Calculated properties

When Cl$_3$F$_3$Y$_2$ [P$\bar{6}$m2] is calculated with PBEsol (remark: doubtful), the conventional cell volume (8 atoms) is 132.9 Å³ and the volume per atom is 16.61 Å³. When S$_{10}$Sn$_4$V [C2/m] is calculated with PET-OMat-S+D3(BJ) (machine-learned potential), the conventional cell volume is 646.2 Å³ and the number of atoms in the cell is 30. When C$_{10}$H$_{10}$F$_6$O [P$\bar{1}$] is calculated with r2SCAN+rVV10, the conventional cell volume is 487.6 Å³ and the number of atoms in the cell is 54. We ran PET-OMAD-S+D3(BJ) (machine-learned potential) on InSb3STe5 [Cm] and found that its conventional cell volume (Z = 2) is 559.5 Å³. We ran PBEsol on MgFe2O4 [Fd-3m] (remark: not the ground state) and found that its conventional cell volume (Z = 8) is 590.4 Å³. When HfMg$_4$N$_4$ [P$\bar{4}$3m] is calculated with PBE, the conventional cell volume (9 atoms) is 119.8 Å³. We ran r2SCAN+rVV10 on Cd$_3$Cu$_8$GaGdGe$_3$Se$_{12}$Te$_4$ [Pm] and found that its conventional cell volume (Z = 1) is 770.9 Å³ and its volume per atom is 24.09 Å³. When KIF [I4/mmm] is calculated with r2SCAN+SOC, the conventional cell volume (12 atoms) is 334.6 Å³. When stannite Cu$_2$SiTe$_4$Zn [I$\bar{4}$2m] is calculated with PBEsol, the conventional cell volume (16 atoms) is 415.5 Å³ and the volume per atom is 25.97 Å³. When LiBiSe2 [Fd-3m] is calculated with r2SCAN+rVV10, the conventional cell volume (64 atoms) is 1533 Å³. When FeIn$_4$Si$_5$ [P3m1] is calculated with r²SCAN, the conventional cell volume is 1684 Å³ and the number of atoms in the cell is 80. We ran rev-vdW-DF2 on Mo$_2$Re$_2$SSe$_7$ [P3m1] and found that its conventional cell volume is 237.4 Å³ and its number of formula units Z is 1. We ran r²SCAN on Al2S3 [Cc] and found that its conventional cell volume (Z = 4) is 438.0 Å³ and its volume per atom is 21.90 Å³. We ran r²SCAN on Br$_8$CsRb$_3$ [Cm] and found that its conventional cell volume is 1027 Å³ and its number of formula units Z is 2. When BiCdK$_3$MgO$_6$ [C2] is calculated with PBEsol, the conventional cell volume (Z = 2) is 344.6 Å³. When HfMgS$_3$ [R$\bar{3}$] is calculated with r2SCAN+rVV10, the conventional cell volume (hexagonal axes) is 618.3 Å³, the number of atoms in the cell is 30 and the volume per atom is 20.61 Å³. When CsH$_2$O$_3$PS [Cm] is calculated with MACE-MPA-0 (machine-learned potential), the conventional cell volume is 285.7 Å³ and the number of formula units Z is 2. When delafossite AgLuO$_2$ [R$\bar{3}$m] is calculated with r2SCAN+rVV10, the conventional cell volume (hexagonal axes) is 184.9 Å³ and the number of atoms in the cell is 12. We ran revTPSS on MnO$_4$Pb$_2$ [P$\bar{4}$2$_1$c] and found that its conventional cell volume (Z = 8) is 844.5 Å³. We ran PBEsol on post-perovskite GeMgO$_3$ [Cmcm] and found that its conventional cell volume is 183.9 Å³ and its number of formula units Z is 4. When Heusler AlMn$_2$V is calculated with r²SCAN, the conventional cell volume is 221.9 Å³ and the number of atoms in the cell is 16. We ran PBE+D3(BJ) on S$_2$Zr [P$\bar{3}$m1] and found that its conventional cell volume (3 atoms) is 65.36 Å³. When BeCd$_2$SSe$_2$ [Cm] is calculated with PBEsol, the conventional cell volume is 272.3 Å³, the number of formula units Z is 2 and the volume per atom is 22.70 Å³. We ran r²SCAN on Cr$_2$In$_5$Ti$_4$ [P2/m] and found that its conventional cell volume is 209.0 Å³, its number of atoms in the cell is 11 and its volume per atom is 19.00 Å³. When Al$_3$Ga$_2$InN$_6$ [Cm] is calculated with PBEsol, the conventional cell volume (24 atoms) is 275.5 Å³ and the volume per atom is 11.48 Å³. When GaS$_8$Ti$_2$V$_2$ [Imm2] is calculated with r²SCAN, the conventional cell volume (26 atoms) is 488.8 Å³. When AuKS [Cmcm] is calculated with rev-vdW-DF2, the conventional cell volume is 325.2 Å³, the number of formula units Z is 4 and the volume per atom is 27.10 Å³. When CsKNa2 [P4/mmm] is calculated with PBEsol, the conventional cell volume is 235.8 Å³ and the number of atoms in the cell is 4. We ran r2SCAN+rVV10 on Se$_3$Te$_5$W$_4$ [Cm] and found that its conventional cell volume is 577.7 Å³ and its number of formula units Z is 2. When CaF$_8$LiU [I$\bar{4}$] is calculated with r2SCAN+U, the conventional cell volume (Z = 2) is 298.3 Å³. We ran r²SCAN on As$_4$Be$_2$SiSn [I$\bar{4}$] and found that its conventional cell volume is 329.5 Å³ and its number of atoms in the cell is 16. We ran rigid-ion Morse (force field) on α-quartz SiO2 [P3121] and found that its conventional cell volume (9 atoms) is 114.1 Å³.